First-principles data

* MgY2SiO6 (R-3), neutral Si vacancy, 40-atom cell: r2SCAN meta-GGA total magnetization of the cell 4 μB, maximum local spin moment 0.530 μB